{"compound": "C12H10Dy2O16(1-10) surface", "space_group": "P-1", "system": "HO-terminated, with H and H beneath", "method": "r2SCAN+rVV10", "outer atoms move out from slab middle (H) [Å]": -0.37, "outer atoms move out from slab middle (O) [Å]": -0.30}
{"compound": "C8H7IO3", "space_group": "P-1", "method": "r2SCAN+rVV10", "energy of formation [eV per atom]": -0.3}
{"compound": "Ho2MgGe2", "space_group": "P4/mbm", "method": "r2SCAN", "bulk modulus [GPa]": 81}
{"compound": "lizardite-1T (Mg3Si2O5(OH)4)", "system": "electrons as charge carriers", "method": "r2SCAN + SOC", "Seebeck coefficient at 600 K (doping 1e+18 per cm³) [μV/K]": -498, "Seebeck coefficient at 600 K (doping 1e+19 per cm³) [μV/K]": -302, "Seebeck coefficient at 600 K (doping 1e+20 per cm³) [μV/K]": -128}